Ir4SiGe (space group Pmn21) | r2SCAN | density: 17.28 g/cm³ | mean distance to the nearest neighbour: 2.458 Å | lattice constant a: 4.030 Å | lattice constant b: 5.356 Å | lattice constant c: 7.741 Å | mean distance from the Ir site to its 13 nearest neighbours: 2.767 Å
Nb2La2O5Se2 (space group I4/mmm) | r2SCAN | permittivity at 633 nm (ε1): 3.1 | permittivity at 633 nm (ε2): 0.65
ZnAu3Sr (space group I4mm) | r2SCAN | electrons per atom (filled shells, Au 5d): 9.8 | band centre from the Fermi level (filled shells, Au 5d): -4.55 eV | electrons per atom (filled shells, Zn 3d): 10 | band centre from the Fermi level (filled shells, Zn 3d): -7.63 eV
LiCuThSe3 (space group Cmcm) | r2SCAN | volume: 24 Å³/atom
ScPd7Ge2 (space group I4/mmm) | r2SCAN | electrons per atom (filled shells, Ge 4p): 2.7 | band centre from the Fermi level (filled shells, Ge 4p): -4.26 eV
PtFe3 (space group Pm-3n), (211) face | r2SCAN | work function: 4.3 eV
RhGdI (space group P-3m1) | r2SCAN+rVV10 | nearest neighbours (Rh–Rh): 2.47 Å | nearest neighbours (Gd–Rh): 3.02 Å | nearest neighbours (Gd–I): 3.21 Å
Im-3m Fe(110) on I-4 Zr3Te(110) | r2SCAN+rVV10 | work of separation: 4.19 J/m² | shortest distance across: 2.21 Å | contact potential: 1.50 eV
Sr5Au2O8 (space group I4/mmm) | r2SCAN | electronic permittivity: 4.27 | ionic permittivity: 8.92 | refractive index: 2.07 | birefringence: 0.152 | reflectance below the gap: 0.121 | electronic polarisability: 28.1 Å³ per formula unit
C7H4FeN3O2S2 (space group P-1) | r2SCAN+rVV10 | electron density of states mass: 17 m_e | effective density of conduction states at 300 K: 1.7e+21 per cm³ | distance to the next conduction band of its spin: 0.40 eV | hole mass: 23 m_e | hole density of states mass: 16 m_e | effective density of valence states at 300 K: 1.6e+21 per cm³
Pd5Au5Al2 (space group C2/m) | r2SCAN | plasma frequency: 5.48 eV | rms Fermi velocity: 7.56 ×10⁵ m/s | resistivity times mean free path: 13.3 ×10⁻¹⁶ Ω m² | lowest plasma frequency: 5.03 eV | highest plasma frequency: 5.88 eV | resistivity times mean free path along best axis: 12.4 ×10⁻¹⁶ Ω m²
BaTeS3 (space group Pnma), (111) surface | r2SCAN+rVV10 | surface energy: 0.4 J/m2
non-crystalline Si0.18As0.19Sb0.05Se0.58 | r2SCAN+rVV10 (remark: a learned potential made the glass) | density: 3.906 g/cm³ | Young's modulus: 13.754 GPa | mean coordination: 2.607 | mean bond length: 2.382 Å | formation energy: -0.240 eV/atom
InCu2LaO4 (space group P-3m1) | SevenNet-0 (machine-learned potential) | lowest optical phonon at the zone centre (negative if imaginary): 28.94 cm⁻¹
Bi2Ca (space group Cmcm) | r2SCAN+rVV10 | colour CIELAB (L*): 80 | colour CIELAB (a*): 5 | colour CIELAB (b*): 1 | colour CIELAB (C*): 5
Te2Se (space group P6_3mc) | r2SCAN+D3(BJ) | hole mass (harmonic mean over directions): 0.287 m_e